formula	space group	theory	result
monoclinic NiCu3	P2/m, No. 10	r²SCAN	unscreened Drude plasma energy 6.39 eV; lowest unscreened intraband plasma energy over electric-field directions 6.17 eV; negative of the ratio of the real to the imaginary part of the permittivity at 633 nm 0.72; absorptance averaged over the solar spectrum in the opaque limit 29 %; visible light transmittance of a 10 nm film 27 %; spectral width of the hyperbolic regime 0.00 eV
tetragonal La2Pd4GeSi3	P-4m2, No. 115	r²SCAN	unscreened Drude plasma energy 4.67 eV; lowest unscreened intraband plasma energy over electric-field directions 2.87 eV; lowest volume plasmon energy Ep 14.96 eV; negative of the ratio of the real to the imaginary part of the permittivity at 633 nm 0.31; absorptance averaged over the solar spectrum in the opaque limit 41 %; visible light transmittance of a 10 nm film 36 %
tetragonal Cu6TiTaS8	P-4m2, No. 115	r²SCAN	unscreened Drude plasma energy 1.57 eV; lowest volume plasmon energy Ep 0.67 eV; transparency bandwidth above the plasmon resonance 0.43 eV; absorptance averaged over the solar spectrum in the opaque limit 79 %; visible light transmittance of a 10 nm film 84 %; spectral width of the hyperbolic regime 0.00 eV
orthorhombic CaIrInGa	Cmc21, No. 36	r²SCAN	unscreened Drude plasma energy 4.78 eV; lowest unscreened intraband plasma energy over electric-field directions 3.07 eV; lowest volume plasmon energy Ep 13.20 eV; negative of the ratio of the real to the imaginary part of the permittivity at 633 nm 0.52; absorptance averaged over the solar spectrum in the opaque limit 40 %; visible light transmittance of a 10 nm film 37 %
orthorhombic Ba6AgZn5	Cmmm, No. 65	r²SCAN	unscreened Drude plasma energy 3.76 eV; lowest unscreened intraband plasma energy over electric-field directions 3.66 eV; lowest volume plasmon energy Ep 3.53 eV; transparency bandwidth above the plasmon resonance 0.00 eV; negative of the ratio of the real to the imaginary part of the permittivity at 633 nm 0.12; absorptance averaged over the solar spectrum in the opaque limit 38 %
tetragonal NiPdAu2	P4/mmm, No. 123	r²SCAN	unscreened Drude plasma energy 3.96 eV; lowest unscreened intraband plasma energy over electric-field directions 3.28 eV; negative of the ratio of the real to the imaginary part of the permittivity at 633 nm 0.61; absorptance averaged over the solar spectrum in the opaque limit 32 %; visible light transmittance of a 10 nm film 27 %; spectral width of the hyperbolic regime 0.00 eV
Mg2Ag5In5	Pmmm	r²SCAN	unscreened Drude plasma energy 6.38 eV; lowest unscreened intraband plasma energy over electric-field directions 5.42 eV; lowest volume plasmon energy Ep 9.62 eV; negative of the ratio of the real to the imaginary part of the permittivity at 633 nm 1.0; absorptance averaged over the solar spectrum in the opaque limit 20 %; visible light transmittance of a 10 nm film 20 %
trigonal Ti8Ga4CN3	P-3m1, No. 164	r²SCAN	unscreened Drude plasma energy 3.02 eV; lowest unscreened intraband plasma energy over electric-field directions 2.42 eV; lowest volume plasmon energy Ep 15.84 eV; absorptance averaged over the solar spectrum in the opaque limit 46 %; visible light transmittance of a 10 nm film 19 %; spectral width of the hyperbolic regime 0.00 eV
tetragonal Fe2RhPt	P4/mmm, No. 123	r²SCAN	unscreened Drude plasma energy 4.34 eV; lowest unscreened intraband plasma energy over electric-field directions 3.32 eV; lowest volume plasmon energy Ep 23.23 eV; negative of the ratio of the real to the imaginary part of the permittivity at 633 nm 0.04; absorptance averaged over the solar spectrum in the opaque limit 35 %; visible light transmittance of a 10 nm film 9 %
tetragonal Y2NiN2	I4/mmm, No. 139	r²SCAN	unscreened Drude plasma energy 1.58 eV; lowest unscreened intraband plasma energy over electric-field directions 1.18 eV; lowest volume plasmon energy Ep 10.74 eV; absorptance averaged over the solar spectrum in the opaque limit 59 %; visible light transmittance of a 10 nm film 58 %; spectral width of the hyperbolic regime 0.00 eV
orthorhombic ScRuAuZn	Pmmm, No. 47	r²SCAN	unscreened Drude plasma energy 3.55 eV; lowest unscreened intraband plasma energy over electric-field directions 3.03 eV; lowest volume plasmon energy Ep 13.41 eV; negative of the ratio of the real to the imaginary part of the permittivity at 633 nm 0.13; absorptance averaged over the solar spectrum in the opaque limit 41 %; visible light transmittance of a 10 nm film 21 %
tetragonal Ba2RhPtGe	P4/nmm, No. 129	r²SCAN	unscreened Drude plasma energy 2.33 eV; lowest unscreened intraband plasma energy over electric-field directions 1.13 eV; lowest volume plasmon energy Ep 10.13 eV; absorptance averaged over the solar spectrum in the opaque limit 58 %; visible light transmittance of a 10 nm film 42 %; spectral width of the hyperbolic regime 0.00 eV
orthorhombic Ti3MoPd	Cmcm, No. 63	r²SCAN	unscreened Drude plasma energy 3.22 eV; lowest unscreened intraband plasma energy over electric-field directions 2.04 eV; lowest volume plasmon energy Ep 10.10 eV; negative of the ratio of the real to the imaginary part of the permittivity at 633 nm 0.09; absorptance averaged over the solar spectrum in the opaque limit 36 %; visible light transmittance of a 10 nm film 14 %
La4YS5	I4/m	r²SCAN	unscreened Drude plasma energy 5.24 eV; lowest volume plasmon energy Ep 12.05 eV; negative of the ratio of the real to the imaginary part of the permittivity at 633 nm 1.6; absorptance averaged over the solar spectrum in the opaque limit 35 %; visible light transmittance of a 10 nm film 76 %; spectral width of the hyperbolic regime 0.00 eV
cubic ZnInGaSn	F-43m, No. 216	r²SCAN	unscreened Drude plasma energy 9.89 eV; lowest volume plasmon energy Ep 12.43 eV; negative of the ratio of the real to the imaginary part of the permittivity at 633 nm 3.4; absorptance averaged over the solar spectrum in the opaque limit 8 %; visible light transmittance of a 10 nm film 11 %; average interband ε₂ between 800 and 2500 nm 73
tetragonal TiMo5Si2	P-4m2, No. 115	r²SCAN	unscreened Drude plasma energy 4.48 eV; lowest unscreened intraband plasma energy over electric-field directions 4.01 eV; lowest volume plasmon energy Ep 21.67 eV; absorptance averaged over the solar spectrum in the opaque limit 39 %; visible light transmittance of a 10 nm film 12 %; spectral width of the hyperbolic regime 0.00 eV